monoclinic GeOSe [P2₁/c], at 300 kelvin by r²SCAN+rVV10 → phonon frequency below which 50% of the heat is carried for a grain size of 100 nm 76 1/cm, phonon frequency below which 90% of the heat is carried for a grain size of 100 nm 227 1/cm
tetragonal Sr₂Ni₃CuSb₄ [P-4m2] by r²SCAN → hyperbolic spectral bandwidth Δ(ħω) 0.00 eV, mean ε2 over 800–2500 nm (interband only, no Drude term) 25
hexagonal Pu₃I₃Cl₅ [P-62m] by r²SCAN+U → net magnetization 1.5 μB/atom
monoclinic Na₃Mn₂Br₈ [C2/m] by r²SCAN+U+rVV10 → E_form -1.3 eV per atom
monoclinic Na₂Sr₂MoO₆ [C2/m] by r²SCAN shifted to the HSE06 gap → refractive index n for 589 nm light polarised at 5° to the c axis 1.90, RI at 589 nm (almost normal to the bc plane) 1.98, refractive index for 589 nm light polarised parallel to the b-axis 2.03
cubic Cs₂AgAuCl₆ [Fm-3m] by r²SCAN+rVV10 → absorption cross section per unit volume of a small sphere in water from 400 to 700 nm 15 μm²/μm³, absorption cross section per unit volume of a small sphere in water from 700 to 1350 nm 39 μm²/μm³
MgPd4Cu3 [P4/mmm] by r²SCAN → imaginary part of the interband dielectric function at 3 eV 9.4, imaginary part of the interband dielectric function at 5 eV 6.0
Y4As3Te [P63/mmc] by r²SCAN+rVV10 → E_form -1.8 eV per atom
monoclinic Ca₃Hf₂ZrN₆ [C2/m], at 600 kelvin by r²SCAN → median heat-carrier MFP 15 nm, v_median of heat-carrying phonons 3.7 km s⁻¹, median lifetime of heat-carrying phonons 3.9 ps
Cd4Hg2SSe5 [P3m1] by r²SCAN (remark: without LO-TO splitting) → highest-frequency Γ mode without LO–TO splitting 258 1/cm
PbSnS3 [Pnma], at 300 K by r²SCAN+rVV10 → a-axis lattice thermal conductivity 0.95 W m-1 K-1, lattice thermal conductivity along [010] 3.3 W m-1 K-1, lattice thermal conductivity along the c axis 0.97 W m-1 K-1
triclinic C₃₀H₃₆B₂O₄ [P-1] by r²SCAN+rVV10 → C–H nearest-neighbor distance 1.08 Å, C–O nearest-neighbor distance 1.37 Å, minimum C–C interatomic distance 1.38 Å, B–O nearest-neighbor distance 1.39 Å
YPO4 [P-4m2] by r²SCAN → optical dielectric constant calculated with r2SCAN 2.55
Suzuki phase Na₆CdCl₈, vacancy on the Cd sublattice (V_Cd) by r²SCAN with HSE06 band edges → number of unpaired spins in charge state +1 1, number of unpaired spins in charge state 0 0.00, number of unpaired spins in charge state -1 1, number of unpaired spins in charge state -2 0.00
rhombohedral SrNiAuCd [R3m] by r²SCAN → density of states N(E) averaged over approximately E_F ± 0.2 eV 0.437 states/eV per atom, Fermi-surface average of v_F 5.558 10⁵ m/s
rhombohedral Na₄Cr₃USe₈ [R-3m] by r²SCAN → E_form -1.2 eV per atom